Simulation summary

[PBEsol] K2TeBr3Cl3 (Cm) (remark: doubtful): conduction-band effective mass = 0.68 m_e